Calculated properties

Ir2HfGa (I4/mmm) by r²SCAN => elastic constant C11 318 GPa, elastic constant C12 205 GPa, elastic constant C13 180 GPa, elastic constant C33 362 GPa, elastic constant C44 107 GPa, elastic constant C66 164 GPa
BaSr5SSe3Te2 (Cm) by HSE => lattice constant a 19.89 angstrom, lattice parameter b 4.537 angstrom, c-axis lattice parameter 9.115 angstrom, density ρ 4.562 g/cm^3, average nearest-neighbor distance ⟨d_NN⟩ 3.156 angstrom, angle β between the conventional lattice vectors a and c 103.3 °
P4/nmm LaCuOS(102) on I-42d CuInS2(110) by r2SCAN+rVV10 with HSE06 band edges => barrier height for holes going from LaCuOS to CuInS2 0.203 eV, barrier height for electrons going from CuInS2 to LaCuOS 1.87 eV
corundum (Al2O3), Si_Al defect by HSE (remark: some electrons of Si_Al(-2) may be the host's own) => (1-/2-) defect level above the top of the valence band 7.74 eV, (1-/2-) defect level below the bottom of the conduction band 0.37 eV
Ba(VO)2(HSeO3)2(SeO3)2 (P21/c) by r2SCAN+U => hull distance 0.0 meV atom⁻¹, density ρ 4.27 g/cm^3
GeC (Iba2) by SG4 => computed band gap E_g 0.00 eV
Ta2O5 (Pmmn), -3% biaxial strain parallel to (001) by r²SCAN => lowest optical phonon frequency at Γ (imaginary shown as negative) 19.58 1/cm
YRuGa2 (P21/m) by r²SCAN => R(450 nm) 47 %, R(550 nm) 51 %, R(633 nm) 53 %, R(650 nm) 53 %
Ag2ZnSiS4 (Pc), at a pressure of 1.5 GPa by PBEsol+D3 => computed E_g^dir 2.042 eV [measured: Ag2ZnSiS4 (monoclinic, Pc) at ambient pressure: band gap = 3.28 eV (direct)]
MnCrAsO6 (P42nm) by HSE => computed lowest direct bandgap 2.61 eV
amorphous germanium-antimony-tellurium-selenium (50 at.% Ge, 5 at.% Sb, 18 at.% Te and 27 at.% Se) by r2SCAN+rVV10 (remark: a learned potential made the glass; this method failed its lab check; its conductivities tend to be low) => thermal conductivity (Allen-Feldman, 100 K) 0.166 W/m·K, thermal conductivity (Allen-Feldman, 150 K) 0.176 W/m·K, thermal conductivity (Allen-Feldman, 200 K) 0.180 W/m·K, thermal conductivity (Allen-Feldman, 250 K) 0.182 W/m·K, thermal conductivity (Allen-Feldman, 400 K) 0.185 W/m·K, thermal conductivity (Allen-Feldman, 500 K) 0.185 W/m·K
benitoite-type BaZrSi3O9 by r²SCAN => formation energy per atom -3.29 eV per atom
InGaAl2Sb4 (P-4m2), at a pressure of 2 GPa by HSE => computed E_g^dir 1.359 eV
Ta5W3 (P4/mmm) by r²SCAN => bulk elastic modulus 239 GPa
C (Fd-3m), Al_C–V_C pair by HSE (remark: Al_C–v_C(-3) may not be converged) => complex binding energy for E_F at the CBM (energy released on pairing) 7.30 eV
ZnSn3Sb4 (R3m) by r2SCAN+rVV10 => C_abs/V of a small sphere in water (400–700 nm) 8.1 μm²/μm³, C_abs/V of a small sphere in water (700–1350 nm) 3.4 μm²/μm³
Mg2Rh3Si (R-3m) by r²SCAN => formation energy per atom -0.60 eV per atom
NbFeNi (Imma) by r²SCAN => shortest Fe–Fe bond length 2.38 angstrom, NN Fe–Ni separation 2.41 angstrom, NN Nb–Ni separation 2.80 angstrom
ZrTiTe4 (C2/m) by r2SCAN+rVV10 => DOS at E_F with SOC 0.33 per eV per atom
Ta5Se8 (C2/m) by r2SCAN+rVV10 => density ρ 9.38 g/cm^3, ΔE vs. competing phases 43 meV atom⁻¹, atomization energy per atom 5.74 eV per atom, density of states at the Fermi level 0.24 per eV per atom
Hf3RuGa3 (Cmcm) by r²SCAN => plasma frequency 3.99 eV, r.m.s. Fermi speed 4.69 ×10⁵ m/s, product of electrical resistivity ρ and carrier mean free path λ 15.4 ×10⁻¹⁶ Ω m², smallest principal plasma frequency 3.06 eV, maximum plasma frequency 5.38 eV, figure of merit ρλ along the optimal transport axis 8.48 ×10⁻¹⁶ Ω m²
K2NpSnSe4 (P2/m) by r2SCAN+rVV10 shifted to the HSE06 gap => computed absorption edge offset above E_g 0.12 eV, 589 nm absorption coefficient due to k-conserving transitions 5.8 per μm, ideal solar cell efficiency for a 0.5 μm thick absorber with direct absorption only 27.7 %
C10H12AgN7O3 (P-1) by r2SCAN+rVV10 => electric field gradient V_zz at Ag -20.2 ×10²¹ V/m², EFG asymmetry parameter η at the Ag site 0.39
NdBi2O4I (P4/mmm), Te_I defect by HSE (remark: 4f levels left out) => (3+/2+) defect level above the top of the valence band 0.03 eV, (3+/2+) defect level below the bottom of the conduction band 2.01 eV, (2+/1+) defect level above the top of the valence band 0.15 eV, (2+/1+) defect level below the bottom of the conduction band 1.89 eV, (1+/0) defect level above the top of the valence band 0.59 eV, (1+/0) defect level below the bottom of the conduction band 1.45 eV